{"formula": "a-TaScHfSiOx (Ta:Sc:Hf:Si = 52:26:17:5)", "xc": "r2SCAN+rVV10", "remark": "a learned potential made the glass", "harmonic heat capacity (500 K) [J/(g K)]": 0.401, "harmonic heat capacity (600 K) [J/(g K)]": 0.416}
{"formula": "a-HfBaOx (Hf:Ba = 65:35)", "xc": "r2SCAN+rVV10", "remark": "a learned potential made the glass", "harmonic heat capacity (100 K) [J/(g K)]": 0.136, "harmonic heat capacity (150 K) [J/(g K)]": 0.189, "harmonic heat capacity (200 K) [J/(g K)]": 0.228, "harmonic heat capacity (250 K) [J/(g K)]": 0.256, "harmonic heat capacity (300 K) [J/(g K)]": 0.277, "harmonic heat capacity (400 K) [J/(g K)]": 0.302}